Calculated properties

Task: estimate the G0W0 from HSE06 result for CrFeF₆ in No. 148 (start: HSE06).
Answer: HSE06+G0W0 band gap 6.01 eV, minimum direct quasiparticle gap within a single spin channel (G_0W_0, HSE06 starting point) 6.01 eV, spin splitting of the conduction band edge (HSE06+G0W0) 2.38 eV and splitting between majority- and minority-spin valence band edges in HSE06-based G0W0 1.69 eV

Q: What does G0W0 from HSE06 give for VFe₃O₆ in No. 146 (start: HSE06)?
A: The HSE06+G0W0 band gap is 2.22 eV, the minimum direct quasiparticle gap within a single spin channel (G_0W_0, HSE06 starting point) is 2.30 eV, the spin splitting of the conduction band edge (HSE06+G0W0) is 0.46 eV and the splitting between majority- and minority-spin valence band edges in HSE06-based G0W0 is 1.68 eV.